Simulation summary

La3BeInS7 (space group P6_3, #173), T = 600 K by r2SCAN meta-GGA -> κph ∥ a 0.87 W m-1 K-1, LTC along the b-axis 0.87 W m-1 K-1, lattice part of the thermal conductivity along c 1.4 W m-1 K-1